First-principles data

| compound | space group | method | remark | net magnetic moment [μB per formula unit] |
|---|---|---|---|---|
| hexagonal Y5Ge3 | P63/mcm, No. 193 | DFT-r2SCAN | - | 0.00 |
| rhombohedral LiHoS2 | R-3m, No. 166 | r²SCAN+rVV10 | 4f moments left out | 0.00 |
| orthorhombic LaTiO3 | Pnma | DFT-r2SCAN | - | 0.00 |
| orthorhombic tungsten aluminum boride (WAlB) | Cmcm, No. 63 | DFT-r2SCAN | - | 0.00 |
| LiScHf4Zr15O39 | P1 | DFT-r2SCAN | - | 0.00 |
| CsCl-type HfRh | - | HSEsol | - | 0.3 |
| BaFeAtO6 | P312 | r²SCAN+U | - | 0.00 |
| cubic NiCu | Pm-3m, No. 221 | WC | - | 0.15 |